Computed values

IrPtSi in F-43m / r²SCAN / unit cell volume: 179.1 Å³ / number of formula units Z: 4 / volume per atom: 14.92 Å³
CmPt in Pm-3m / r²SCAN / unit cell volume (2 atoms): 44.40 Å³ / volume per atom: 22.20 Å³
Cd3SbBr2Cl in Pm / MACE-MPA-0 (machine-learned potential) / unit cell volume: 277.2 Å³ / number of formula units Z: 1
TiAg in I41/amd / PBEsol / unit cell volume: 132.7 Å³ / number of atoms in the cell: 8
AlAs3In2 in C2221 / r²SCAN+rVV10 / unit cell volume (24 atoms): 626.9 Å³
LiPrS2 in I41/amd / r²SCAN / unit cell volume: 370.2 Å³ / number of formula units Z: 4
CoCuCrS4 in P222 / r²SCAN+rVV10 (remark: doubtful) / unit cell volume (Z = 1): 138.9 Å³ / volume per atom: 19.84 Å³
Al2Ca3Mg7 in R-3m / r²SCAN / unit cell volume (hexagonal axes, Z = 3): 929.2 Å³
IPtSb in Pmmn / r²SCAN+rVV10 / unit cell volume: 176.8 Å³ / number of atoms in the cell: 6
HfN4Zr2 in Pnma / r²SCAN / unit cell volume: 339.4 Å³ / number of formula units Z: 4
CoCu2 in Fm-3m / MEAM (force field) / unit cell volume (12 atoms): 167.8 Å³ / volume per atom: 13.98 Å³
GeMo4Sn3 in P-43m / TM / unit cell volume: 221.5 Å³ / number of formula units Z: 1
BiMnO6W in Cc / r²SCAN+U / unit cell volume (Z = 4): 470.2 Å³
InSbS3 in Cmc21 / r²SCAN+D3(BJ) / unit cell volume: 473.3 Å³ / number of formula units Z: 4
O2Os in P42/mnm / SCAN / unit cell volume (6 atoms): 63.60 Å³
Nb6RhIn in Pm-3 / r²SCAN / unit cell volume (Z = 1): 142.6 Å³
NaTaN2 in I-42d / LAK / unit cell volume (Z = 4): 253.4 Å³ / volume per atom: 15.84 Å³
Si3Sn in P3m1 / PBE / unit cell volume: 95.71 Å³ / number of formula units Z: 1 / volume per atom: 23.93 Å³
TlIrCl6 in F-43m / r²SCAN / unit cell volume (Z = 4): 906.6 Å³
Al5BiP4 in Pmm2 / r²SCAN+rVV10 / unit cell volume: 1718 Å³ / number of formula units Z: 8
CsMg2Cd2As3 in P4mm / HSE06 / unit cell volume: 221.5 Å³ / number of formula units Z: 1
AsBa2O6Y in Fm-3m / PBEsol / unit cell volume (Z = 4): 542.8 Å³
H6IrLa in R-3m / PBE / unit cell volume (hexagonal axes): 234.7 Å³ / number of formula units Z: 3
AgCl2K5O2 in Cmmm / r²SCAN+rVV10 / unit cell volume (Z = 2): 492.2 Å³
Cu3SbSe4 in I-42m / PET-OMAD-S (machine-learned potential) / unit cell volume (Z = 2): 353.9 Å³ / volume per atom: 22.12 Å³
O5SbTa in Pmc21 / r²SCAN / unit cell volume: 191.7 Å³ / number of formula units Z: 2
Al4Ba6O15Y2 in P2/c / r²SCAN / unit cell volume (54 atoms): 850.0 Å³
HfLi7O6 in R3 / SevenNet-0 (machine-learned potential) / unit cell volume (hexagonal axes, 42 atoms): 419.4 Å³ / volume per atom: 9.985 Å³
Hg2Mg2Te7Zn3 in R3m / PBEsol / unit cell volume (hexagonal axes): 1314 Å³ / number of formula units Z: 3
Cd3Se4Zn in R3m / SevenNet-0 (machine-learned potential) / unit cell volume (hexagonal axes): 679.8 Å³ / number of formula units Z: 3
Ba2F2Na2SSe in Imma / r²SCAN / unit cell volume (32 atoms): 747.1 Å³
Ca5Fe4Mn4O24Sr3 in Cm / r²SCAN+U / unit cell volume (80 atoms): 867.2 Å³